DFT results

| Formula | Space group | Theory | Remark | Result |
|---|---|---|---|---|
| BaCoRhO₆ | #1 | r2SCAN+U | - | EFG V_zz (Ba) -14.7 ×10²¹ V/m²; quadrupole asymmetry parameter for barium 0.14; Ba NQCC (absolute value) 84.0 MHz; highest Ba NQR frequency 42.1 MHz; EFG V_zz (Co) -12.7 ×10²¹ V/m²; quadrupole asymmetry parameter for cobalt 0.11 |
| PtGeS₂Se | #12 | r2SCAN+rVV10 | - | theoretical E_g 1.13 eV |
| PbCeAg2Cl8 | P2/m | HSE06 | - | theoretical E_g (direct) 1.18 eV; theoretical electronic band gap E_g with SOC included 1.01 eV; theoretical E_g^dir (with SOC) 1.03 eV |
| RbCaPSe₄ | #11 | r2SCAN+rVV10 shifted to the HSE06 gap | - | theoretical onset energy in excess of the band gap E_g 0.44 eV; direct absorption onset at α = 10 μm⁻¹ 3.44 eV; direct absorption coefficient at 589 nm 0.00 per μm; ideal solar cell efficiency for a 0.5 μm thick absorber with direct absorption only 4.9 % |
| Hf2PdAu3 | P4mm | r2SCAN | - | heat of formation -0.72 eV atom⁻¹ |
| PdV₂S₂Se₄ | #12 | r2SCAN+D3(BJ) | - | heat of formation -0.70 eV atom⁻¹ |
| In₀.₅₆₂₅Al₀.₄₃₇₅P/In₀.₃₇₅Ga₀.₆₂₅As heterostructure, pseudomorphic on GaP₀.₅Sb₀.₅(001) | - | HSE06+SOC | - | barrier height for electrons going from In₀.₅₆₂₅Al₀.₄₃₇₅P to In₀.₃₇₅Ga₀.₆₂₅As -0.603 eV; barrier height for holes going from In₀.₅₆₂₅Al₀.₄₃₇₅P to In₀.₃₇₅Ga₀.₆₂₅As -0.689 eV; theoretical band gap E_g of In₀.₅₆₂₅Al₀.₄₃₇₅P 2.056 eV; theoretical band gap E_g of In₀.₃₇₅Ga₀.₆₂₅As 0.765 eV |
| trimagnesium diarsenide | #137 | r2SCAN | - | hole eff. mass (ab plane) 0.91 mₑ; hole effective mass along [001] 1.2 mₑ |
| TiSi₅C₆ | #146 | GFN1-xTB (tight binding) | doubtful | effective mass of electrons 8.65 mₑ |
| fluorite-type NiSi₂(111)/hexagonal BaAgSb(0001) | - | r2SCAN+rVV10 with HSE06 band edges | this method failed a lab check: a barrier's change between two metals on one substrate | Φ_Bn 0.83 eV; Φ_Bp -0.48 eV |
| Cd₂GeAs₄ | #62 | r2SCAN | - | r²SCAN bandgap excluding SOC 0.39 eV |
| Ba6NiPt2 | C2/m | r2SCAN+rVV10 | - | mean Ba Bader volume 44.6 Å3; mean Ni Bader volume 37.5 Å3; mean Pt Bader volume 43.0 Å3 |